First-principles data

(10-10)-oriented Nb4Mn4Fe9Os3Ge4 surface (space group R3, no. 146); r²SCAN+rVV10; E_surf: 2.65 J/m^2
(103)-oriented Nd5Ir2Pb surface (space group I4/mcm, no. 140); DFT (r2SCAN); E_surf: 0.95 J/m^2